Calculated properties

r²SCAN predicts that Pd₁₂Zn₃As (No. 123) has a calculated band gap Eg of 0.00 eV. r2SCAN + SOC gives electron carriers in SrLuCuS₃ (No. 63) a S (900 K, doping 1e+18 cm⁻³) of -583 μV/K, a S (900 K, doping 1e+19 cm⁻³) of -385 μV/K, a S (900 K, doping 1e+20 cm⁻³) of -197 μV/K and a S (900 K, doping 1e+21 cm⁻³) of -62 μV/K.